DFT results

RhTiTe$_4$ [C2/m] | r²SCAN+rVV10 | theoretical band gap 0.00 eV
C$_9$H$_{16}$B$_{10}$N$_2$ [P$\bar{1}$] | r²SCAN+SOC | valence spin splitting 0.00 meV | valence spin splitting coefficient α 0.00 eV Å | conduction spin splitting 0.00 meV | conduction spin splitting coefficient α 0.00 eV Å
CsBCl$_3$ [Pnnm] | r²SCAN+rVV10 shifted to the HSE06 gap | onset of direct absorption at 1 per μm 6.29 eV | theoretical onset above band gap 0.09 eV | onset of direct absorption at 10 per μm 6.48 eV | direct absorption at 589 nm 0.00 per μm | efficiency of an ideal solar cell 0.5 μm thick by direct absorption 0.0 %
RuAl(110) on LaYO$_3$(100) | r²SCAN+rVV10 (remark: this method failed a lab check: work of separation) | work of separation 1.61 J/m²